1. P63/mmc RhTe(10-10) on P63/mmc Ru(0001): r2SCAN+rVV10 work per unit area to separate the interface into two free surfaces 2.49 J m-2, d_min (film–substrate) 2.53 Å, contact potential difference -0.348 eV
2. P42/mnm CoGa3(001) on Fm-3m TiC(100): r2SCAN+rVV10 work per unit area to separate the interface into two free surfaces 2.41 J m-2, d_min (film–substrate) 2.01 Å, contact potential difference 0.0989 eV
3. cubic Dy2O3(110)/cubic SnTe(110) interface: r2SCAN+rVV10 work per unit area to separate the interface into two free surfaces 0.82 J m-2, d_min (film–substrate) 2.09 Å, potential step due to the interface dipole -1.97 eV
4. hexagonal WSe2(0001)/monoclinic As2Se3(010) interface: r2SCAN+rVV10 work per unit area to separate the interface into two free surfaces 0.291 J m-2, d_min (film–substrate) 3.29 Å, potential step due to the interface dipole -0.0390 eV
5. hexagonal C(0001)/tetragonal Ba2HfS4(001) interface: r2SCAN+rVV10 (remark: this method failed a lab check: work of separation) work per unit area to separate the interface into two free surfaces 0.314 J m-2
6. tetragonal TiAlN2(001) [rock salt (100)]/hexagonal AuSn(10-10) interface: r2SCAN+rVV10 work per unit area to separate the interface into two free surfaces 1.65 J m-2, d_min (film–substrate) 2.70 Å, contact potential difference -2.78 eV
7. RuAl(110) deposited on polar orthorhombic hafnia-structured HfO2(100): r2SCAN+rVV10 (remark: this method failed a lab check: a work of adhesion's change between two substrates) reversible work per unit area to separate the interface into two free surfaces 1.70 J m-2, min(W_sep, 2γ_metal) 1.70 J m-2, contact angle 112 °
8. Fm-3m CdO(100) on C2/c BiO2(11-1): r2SCAN+rVV10 work per unit area to separate the interface into two free surfaces 0.693 J m-2, d_min (film–substrate) 2.26 Å, potential step due to the interface dipole -0.254 eV